When Ba₂MnFeO₆ (Amm2) is calculated with r2SCAN+U, the calculated density is 6.13 g cm⁻³ and the E_compound − E_competing phases is 40 meV atom⁻¹.

We ran r2SCAN+U on K₆Ni₅Mn₆O₂₃ (P1) and found that its calculated density is 4.00 g cm⁻³.

We ran r²SCAN on AgTe3 (P21/c) and found that its calculated density is 5.99 g cm⁻³, its E_compound − E_competing phases is 81 meV atom⁻¹ and its cohesive energy of the solid is 2.37 eV atom⁻¹.

Measurements on MoO2 (P21/c) find a density of 6.47 g/cm³ (given as specific gravity). We ran r2SCAN+U on MoO₂ (molybdenum(IV) oxide) (Pbcn) and found that its calculated density is 6.14 g cm⁻³, its E_compound − E_competing phases is 49 meV atom⁻¹ and its Fermi-level density of states is 0.04 per eV per atom.

We ran GGA-PBEsol on YCd₂ (P6/mmm) and found that its calculated density is 7.44 g cm⁻³ and its Fermi-level density of states is 0.70 per eV per atom.

We ran r²SCAN on Ba2BeO3 (Cmc21) and found that its calculated density is 4.87 g cm⁻³ and its cohesive energy of the solid is 5.49 eV atom⁻¹.

When NaNb3O8 (Cm) is calculated with r²SCAN, the calculated density is 4.46 g cm⁻³, the E_compound − E_competing phases is 36 meV atom⁻¹ and the cohesive energy of the solid is 6.40 eV atom⁻¹.

When La₂Ni₈Zn₉ (R3̄m) is calculated with r²SCAN, the calculated density is 8.12 g cm⁻³, the cohesive energy of the solid is 3.30 eV atom⁻¹ and the Fermi-level density of states is 0.60 per eV per atom.

When MgNiMn₂F₈ (Immm) is calculated with GGA-PBE, the calculated density is 3.83 g cm⁻³, the E_compound − E_competing phases is 43 meV atom⁻¹ and the cohesive energy of the solid is 4.41 eV atom⁻¹.

When ZnP₂S₃ (P1̄) is calculated with r2SCAN+rVV10, the calculated density is 3.03 g cm⁻³, the E_compound − E_competing phases is 29 meV atom⁻¹ and the cohesive energy of the solid is 3.42 eV atom⁻¹.

When Mo2BH (I4/mcm) is calculated with r²SCAN, the calculated density is 8.74 g cm⁻³, the E_compound − E_competing phases is 103 meV atom⁻¹, the cohesive energy of the solid is 5.11 eV atom⁻¹ and the Fermi-level density of states is 0.41 per eV per atom.

When Sb₂SeS₂ (P2₁) is calculated with r2SCAN+rVV10, the calculated density is 4.53 g cm⁻³, the E_compound − E_competing phases is 38 meV atom⁻¹ and the cohesive energy of the solid is 3.16 eV atom⁻¹.

We ran r²SCAN on Na₂Ti₆O₁₃ (disodium hexatitanate) (C2/m) and found that its calculated density is 3.51 g cm⁻³ and its cohesive energy of the solid is 6.36 eV atom⁻¹.

When GdYFe₄ (R3̄m) is calculated with r²SCAN, the calculated density is 7.79 g cm⁻³, the E_compound − E_competing phases is 34 meV atom⁻¹, the cohesive energy of the solid is 4.45 eV atom⁻¹ and the Fermi-level density of states is 0.94 per eV per atom.

Experimentally, WO3 (P21/c) has a density of 7.16 g/cm³ (crystalline, approximate). When WO3 (P63) is calculated with r2SCAN+D4, the calculated density is 8.09 g cm⁻³ and the E_compound − E_competing phases is 57 meV atom⁻¹.

We ran r2SCAN+rVV10 on half-Heusler ScAuSn and found that its calculated density is 8.97 g cm⁻³, its E_compound − E_competing phases is -158 meV atom⁻¹ and its cohesive energy of the solid is 4.69 eV atom⁻¹.

Measurements on PdAs2 (pyrite, Pa-3) find a density of 7.935 g/cm³ (298 K). When PdAs₂ (palladium diarsenide) (P1̄) is calculated with r2SCAN+rVV10, the calculated density is 7.40 g cm⁻³, the cohesive energy of the solid is 3.76 eV atom⁻¹ and the Fermi-level density of states is 0.214 per eV per atom.

When Ag₃F₈ (C2/m) is calculated with r²SCAN, the calculated density is 4.29 g cm⁻³, the E_compound − E_competing phases is 25 meV atom⁻¹ and the cohesive energy of the solid is 2.62 eV atom⁻¹.

When NaNbTe2 (P63/mmc) is calculated with GGA-PBEsol, the calculated density is 6.24 g cm⁻³.

When Li2AlReO6 (R3) is calculated with r²SCAN, the calculated density is 5.81 g cm⁻³, the E_compound − E_competing phases is 83 meV atom⁻¹ and the cohesive energy of the solid is 5.44 eV atom⁻¹.

We ran r2SCAN+rVV10 on Mg₂Hg₃(AsO₄)₂ (P1̄) and found that its calculated density is 7.15 g cm⁻³, its E_compound − E_competing phases is -3 meV atom⁻¹ and its cohesive energy of the solid is 3.94 eV atom⁻¹.

When Er₄Rh₇In₆ (Im3̄m) is calculated with GGA-PBE, the calculated density is 10.27 g cm⁻³ and the Fermi-level density of states is 0.63 per eV per atom.

We ran r²SCAN on LiCuFeF₆ (Pc) and found that its calculated density is 4.06 g cm⁻³, its E_compound − E_competing phases is 5 meV atom⁻¹ and its cohesive energy of the solid is 4.19 eV atom⁻¹.

When Li₂CoOS (Pmma) is calculated with r²SCAN, the calculated density is 3.51 g cm⁻³ and the E_compound − E_competing phases is 86 meV atom⁻¹.